TiSi$_{2}$O$_{6}$ [C2/c, #15] by r²SCAN => cell volume V (Z = 4) 419.0 Å³
CrInO$_{3}$ [Pnma, #62] by r²SCAN => cell volume V 209.8 Å³, number of formula units Z 4